Calculations on B2 GdCu (110) (9.7 Å film) with DFT-r2SCAN yield a work function of 3.1 eV. With DFT-HSE06, we obtain for Ca2N2F (space group C2/c) (on the lattice of Ba2N2F) a theoretical E_gap of 0.0 eV. With r2SCAN+rVV10, we obtain for Ni3Sn4(001) on a MgI2(0001) substrate a shortest interatomic distance across the interface of 3.05 Å and an interface dipole of 0.59 eV. Calculations on RuCuGa2 (110) (space group Fm-3m) with the study of adsorption in HSE06+D4 (starting from r2SCAN's structures) yield a ΔE_ads of H (HSE06-D4) of -0.55 eV, a ΔE_ads of N (HSE06-D4) of 1.08 eV and a hydrogen adsorption energy minus nitrogen adsorption energy using HSE06 with the D4 dispersion correction of -1.63 eV. With DFT-r2SCAN, we obtain for Pt2AuB (space group R3m) a volume of 14 Å^3/atom. With DFT-r2SCAN, we obtain for Pd3CuAu4 (space group C2/m) a N(EF) of 0.31 per eV per atom. With DFT-r2SCAN, we obtain for Be3Al2Si6O18 (space group P6/mcc) an elastic modulus C33 of 289 GPa, an elastic modulus C44 of 65.7 GPa and an elastic modulus C66 of 90.1 GPa. Experiment gives Be3Al2Si6O18 (P6/mcc) a C33 of 283.4 GPa (hexagonal, single crystal, 298 K), a C44 of 66.1 GPa (hexagonal, single crystal, 298 K) and a C66 of 97.25 GPa (beryl). Calculations on ZrHTeBr (space group R3m) with r2SCAN+SOC yield a r²SCAN bandgap including SOC of 1.45 eV. Calculations on ScAl6GaAs8 (space group P3m1) with mTASK yield a conduction-band effective mass of 1.87 m_0. With MACE-MPA-0 (machine-learned potential), we obtain for CrB2 (chromium diboride) (space group R-3m) a lowest optical phonon frequency at Γ (imaginary shown as negative) of 246.9 cm⁻¹. Calculations on Th2B2C3 (space group Pnnm) with DFT-r2SCAN yield a high-frequency edge of the phonon DOS of 1388 cm⁻¹, a mean phonon frequency of 441 cm⁻¹, a θD (from mean phonon frequency) of 845 K, a maximum phonon gap width Δω_max of 241 cm⁻¹, an E_ZPE of 81.9 meV atom⁻¹ and a specific heat capacity at constant volume cV (T = 298 K) of 0.234 kJ/(kg K). Calculations on ordered BiSb0.5As0.5 (space group R-3m) with r2SCAN+rVV10 yield an ε2^inter(3 eV) of 1.5 and an ε2^inter(5 eV) of 0.66.